Simulation summary

| compound | symmetry | theory | result |
|---|---|---|---|
| α-Sn | Fd-3m | PET-OMAD-S (machine-learned potential) | volume of the unit cell 278.4 Å³; number of atoms in the cell 8 |
| CrNiRb₂Cl₆ | No. 139 | r²SCAN+U+rVV10 | unit cell volume (Z = 2) 475.4 Å³ |